Er6Pd2Al (Immm) was studied in r2SCAN meta-GGA (remark: the crystal is unstable), where its energy released on reaction with solid magnesium equals 0.30 eV per Mg atom.